{"formula": "TaLuO₄", "sg": "P2/c, monoclinic", "xc": "PBE", "volume of the conventional unit cell [Å³]": 150.9, "number of atoms in the cell": 12}
{"formula": "PbHfO₄", "sg": "P4̄m2, tetragonal", "xc": "r2SCAN", "volume of the conventional unit cell [Å³]": 72.13, "number of formula units Z": 1}